Computed values

Formula & Symmetry & Method & Unit cell volume (Z = 2) [Å³] & Volume per atom [Å³] \\
\hline
Sc2Zr2O7 & Cm & r²SCAN & 257.0 & 11.68 \\